DFT results

1. Al1 Au2 Hf1 in Fm-3m, cubic: DFT (PBE) cell volume V (Z = 4) 290.6 Å³
2. rock-salt chromium nitride in Fm-3m, cubic: DFT (PBE) (remark: not the ground state) unit cell volume (8 atoms) 72.43 Å³, volume per atom 9.054 Å³
3. K1 Na1 Se1 in F-43m, cubic: DFT (PBEsol) unit cell volume (12 atoms) 379.9 Å³, volume per atom 31.66 Å³
4. Sc4Ti15WN20 in P4/m: DFT (r2SCAN) unit cell volume 393.2 Å³, number of atoms in the cell 40
5. Ga5 Ru1 U1 in P4/mmm, tetragonal: DFT (r2SCAN) unit cell volume (Z = 1) 126.6 Å³
6. Ga2 Ru3 Ti5 in P3m1, trigonal: DFT (PBEsol) unit cell volume 152.0 Å³, number of formula units Z 1, volume per atom 15.20 Å³
7. Ca2 Cl2 O1 in Cmmm, orthorhombic: SevenNet-0+D3(BJ) (machine-learned potential) volume of the conventional unit cell (10 atoms) 200.3 Å³, volume per atom 20.03 Å³
8. rhombohedral perovskite LAO: DFT (PBEsol) conventional cell volume (hexagonal axes, Z = 6) 324.9 Å³
9. Na1 Rb1 S2 Zn1 in C2/c, monoclinic: DFT (PBEsol) volume of the unit cell (Z = 4) 500.5 Å³
10. LuAP in Cm, monoclinic: DFT (PBE) cell volume 239.9 Å³, number of atoms in the cell 20
11. AsSeBr in P21/m: PET-OMat-S+D3(BJ) (machine-learned potential) unit-cell volume 158.5 Å³, number of formula units Z 2
12. Zr2Pt2SiGe3 in Pm: DFT (PBE) unit-cell volume (8 atoms) 142.3 Å³